At the r2SCAN meta-GGA level, neutral Ni on the Y site (Ni<sub>Y</sub>) in tetragonal Al<sub>4</sub>Ir<sub>3</sub>NiY<sub>2</sub> (#115) (30-atom supercell, referenced to the pure elements) shows a defect formation enthalpy ΔH<sub>f</sub> of 3.86 eV.